At the MACE-MPA-0+D3(BJ) (machine-learned potential) level, a two-dimensional structure of BiSb₅Te₉ (Cm) (2L) shows a cleavage energy Ecl of 0.50 J m⁻². At the r²SCAN+D3(BJ) level, a two-dimensional structure of BiSbSe₃ (R3m) (3L) shows a cleavage energy Ecl of 0.33 J m⁻². According to PBE+D3(BJ), a sheet of MoWSe4 (C2/m) (2 layers) has a cleavage energy Ecl of 0.59 J m⁻². At the rev-vdW-DF2 level, a sheet of BP (P63/mmc) (1 layer) shows a cleavage energy Ecl of 0.36 J m⁻². At the rev-vdW-DF2 level, a sheet of Ge2SSe (P21/m) (1 layer) shows a cleavage energy Ecl of 0.51 J m⁻². At the LDA level, a sheet of SnSi2C3 (Imm2) (2 layers) (remark: doubtful) shows a cleavage energy Ecl of 0.17 J m⁻². At the rev-vdW-DF2 level, a two-dimensional structure of alpha-germanium(II) selenide (4L) (remark: doubtful) shows a cleavage energy Ecl of 0.45 J m⁻². According to PBE+D3(BJ), a sheet of ZrTiSe3Te (Pm) (5 layers) has a cleavage energy Ecl of 0.54 J m⁻².